CsPdF3 in P6_3/mmc by HSE06 → volume of the unit cell (30 atoms) 536.4 Å³
AuCu7O4 in P2/m by PBE → volume of the unit cell 168.9 Å³, number of formula units Z 1
GeTiO4 in P6_3mc by PBEsol → volume of the unit cell (Z = 2) 271.6 Å³, volume per atom 22.64 Å³
Cu3ZnF8 in Cmmm by PBEsol → volume of the unit cell (Z = 2) 271.4 Å³, volume per atom 11.31 Å³
Nb5VIn2 in I4/mmm by r2SCAN+SOC → volume of the unit cell (Z = 2) 292.6 Å³
Hf2Zr2Nb3H in I-4m2 by r2SCAN → volume of the unit cell 298.1 Å³, number of atoms in the cell 16
Rh2Si in Pnma by r2SCAN → volume of the unit cell 157.6 Å³, number of atoms in the cell 12
HfZr3O8 in P-1 by r2SCAN → volume of the unit cell 281.3 Å³, number of formula units Z 2